Simulation summary

Task: estimate the G0W0 from r2SCAN result for Ba₇Mo₄O₁₉ [C2/m, monoclinic].
Answer: electrons' onset of fast impact ionisation by G0W0 9.96 eV, calculated band gap by G0W0, as the ionisation rates use it 3.99 eV, holes' onset of fast impact ionisation by G0W0 10.0 eV and lifetime of electrons 15 eV above the conduction bottom by G0W0 1.35 fs

Q: What does G0W0 from r2SCAN give for ScSeS [P1̄, triclinic]?
A: The electrons' onset of fast impact ionisation by G0W0 is 4.86 eV, the calculated band gap by G0W0, as the ionisation rates use it is 1.99 eV, the holes' onset of fast impact ionisation by G0W0 is 4.5 eV and the lifetime of electrons 15 eV above the conduction bottom by G0W0 is 0.42 fs.